compound & symmetry & theory & N 2p orbital occupancy per atom & band center ε_2p − E$_{VBM}$ of occupied N states [eV] & H 1s orbital occupancy per atom & band center ε_1s − E$_{VBM}$ of occupied H states [eV] & Al 3p orbital occupancy per atom & band center ε_3p − E$_{VBM}$ of occupied Al states [eV] \\
\hline
triclinic C$_{15}$H$_{16}$AlN$_3$O & P$\bar{1}$ & r²SCAN+rVV10 & 3.1 & -5.62 & 0.7 & -5.71 & 1.1 & -4.74 \\